Simulation summary

r2SCAN+rVV10 gives MnPSe3 (space group C2/m) a volume of the conventional unit cell (Z = 4) of 472.2 Å³.
SOGGA gives AgCo8 (space group I4/mmm) a volume of the conventional unit cell (18 atoms) of 197.7 Å³.
r2SCAN gives YNi3Zn2 (space group Cmmm) a volume of the conventional unit cell (Z = 2) of 172.0 Å³.
r2SCAN gives BaSrCaH4F2 (space group I4mm) a volume of the conventional unit cell of 301.9 Å³ and a number of atoms in the cell of 18.
PET-MAD-S 1.6 (machine-learned potential) gives Rb3Cs3H3Br2Cl (space group Cm) a volume of the conventional unit cell of 872.8 Å³ and a number of formula units Z of 2.
r2SCAN gives La2Pt6GaB (space group I4mm) a volume of the conventional unit cell (20 atoms) of 365.4 Å³.
PBEsol gives NiAg2 (space group Immm) a volume of the conventional unit cell (Z = 2) of 87.02 Å³.
HSE06+D3 predicts that Fe14Y2B (space group P42/mnm) has a volume of the conventional unit cell of 924.1 Å³, a number of atoms in the cell of 68 and a volume per atom of 13.59 Å³.
PBEsol gives Al3CoIr4 (space group P3m1) a volume of the conventional unit cell (Z = 1) of 108.3 Å³.
PBEsol gives Ba4Se3S (space group Pm-3m) a volume of the conventional unit cell of 277.0 Å³ and a number of formula units Z of 1.
r2SCAN+rVV10 predicts that Os4CaNaP4 (space group P4/mmm) has a volume of the conventional unit cell (10 atoms) of 158.3 Å³ and a volume per atom of 15.83 Å³.
MACE-MPA-0 (machine-learned potential) gives Mn2WGe (space group P4/mmm) a volume of the conventional unit cell (4 atoms) of 50.88 Å³.
r2SCAN predicts that ZnRhNiSc (space group F-43m) has a volume of the conventional unit cell (16 atoms) of 225.8 Å³.
SevenNet-l3i5 (machine-learned potential) predicts that Cu2MnSnS4 (space group Aem2) has a volume of the conventional unit cell of 658.6 Å³ and a number of atoms in the cell of 32.
PET-OMat-S (machine-learned potential) predicts that Ga6Co5Fe (space group Immm) has a volume of the conventional unit cell of 287.6 Å³ and a number of formula units Z of 2.
PBEsol predicts that ZnSc2La (space group P4/mmm) has a volume of the conventional unit cell of 92.72 Å³ and a number of formula units Z of 1.
r2SCAN+rVV10 gives Cu4AuPO4 (space group P-1) a volume of the conventional unit cell of 467.2 Å³ and a number of atoms in the cell of 40.
PBE predicts that AlZr (space group R-3m) has a volume of the conventional unit cell (hexagonal axes, 6 atoms) of 121.0 Å³.
HSE06 gives In3AuCo2Ni4 (space group Pm) (remark: doubtful) a volume of the conventional unit cell of 162.0 Å³ and a number of formula units Z of 1.
PBE predicts that Mn4ZrSi2 (space group P42/mnm) has a volume of the conventional unit cell of 180.0 Å³ and a number of atoms in the cell of 14.
AM05 predicts that Zn4TeSSe2 (space group Pm) has a volume of the conventional unit cell (8 atoms) of 184.8 Å³ and a volume per atom of 23.10 Å³.
r2SCAN+D3(BJ) predicts that VS2N3Cl2 (space group P-1) has a volume of the conventional unit cell (Z = 2) of 288.9 Å³ and a volume per atom of 18.06 Å³.
r2SCAN predicts that Al3In3P4As2 (space group P3m1) has a volume of the conventional unit cell (Z = 1) of 285.9 Å³ and a volume per atom of 23.82 Å³.
LAK gives GaMg2Li (space group Fm-3m) a volume of the conventional unit cell of 293.5 Å³ and a number of atoms in the cell of 16.
PBE gives Fe5Ti2 (space group P6/mmm) a volume of the conventional unit cell (7 atoms) of 89.11 Å³.
optB88-vdW gives Ca2BaF6 (space group Immm) a volume of the conventional unit cell of 284.3 Å³ and a number of formula units Z of 2.
RPBE gives cesium hexaiodostannate(IV) double perovskite a volume of the conventional unit cell of 2058 Å³ and a number of formula units Z of 4.
PBE gives Nb (space group Im-3m) a volume of the conventional unit cell of 36.63 Å³, a number of atoms in the cell of 2 and a volume per atom of 18.32 Å³.
vdW-DF-cx predicts that fcc titanium has a volume of the conventional unit cell of 67.41 Å³ and a number of atoms in the cell of 4.
SevenNet-0 (machine-learned potential) predicts that GaAl3As2Sb2 (space group P3m1) has a volume of the conventional unit cell of 214.9 Å³, a number of atoms in the cell of 8 and a volume per atom of 26.86 Å³.
PBEsol gives Mg3ZnS3Se (space group R3m) a volume of the conventional unit cell (hexagonal axes) of 540.2 Å³ and a number of formula units Z of 3.
r2SCAN predicts that TiMnCo2As2 (space group Pmn21) has a volume of the conventional unit cell of 160.4 Å³, a number of atoms in the cell of 12 and a volume per atom of 13.37 Å³.